1. InBPSb (space group No. 25): r2SCAN unit cell volume (Z = 1) 85.97 Å³
2. CoCu (space group P-3m1): LDA unit cell volume (Z = 3) 62.98 Å³
3. KFe3Al8O17 (space group Cm): PBE+U unit cell volume 667.0 Å³, number of formula units Z 2, volume per atom 11.50 Å³
4. Sn3Pt2Ca2 (space group No. 63): r2SCAN+rVV10 unit cell volume 647.9 Å³, number of formula units Z 4, volume per atom 23.14 Å³
5. Al2Fe (space group No. 70): r2SCAN unit cell volume (24 atoms) 312.7 Å³
6. Zr3Pt4As4 (space group I-42m): r2SCAN unit cell volume (Z = 2) 458.1 Å³
7. RuTl3F6 (space group No. 225): PBE unit cell volume (40 atoms) 794.5 Å³
8. Zn2CdO3 (space group Cmc21): r2SCAN+rVV10 unit cell volume 311.2 Å³, number of atoms in the cell 24, volume per atom 12.97 Å³